Li6Ni3In5GaO15 (C2/c) / a learned potential, quasi-harmonic to first order, on a structure that the potential relaxed and DFT didn't / mean linear thermal expansion at 300 K by a learned potential 13.5 10⁻⁶/K / mean linear thermal expansion from 300 to 1000 K by a learned potential 15.4 10⁻⁶/K / mean Grüneisen parameter at 300 K by a learned potential 1.62 / thermal pressure coefficient at 300 K by a learned potential 5.34 MPa/K
La2MgNiO6 (R-3) / a learned potential, quasi-harmonic to first order, on a structure that the potential relaxed and DFT didn't / mean linear thermal expansion at 300 K by a learned potential 8.8 10⁻⁶/K / mean Grüneisen parameter at 300 K by a learned potential 1.54 / thermal pressure coefficient at 300 K by a learned potential 4.34 MPa/K / thermal expansion along a at 300 K by a learned potential 4.1 10⁻⁶/K / thermal expansion along b at 300 K by a learned potential 4.1 10⁻⁶/K / thermal expansion along c at 300 K by a learned potential 18.1 10⁻⁶/K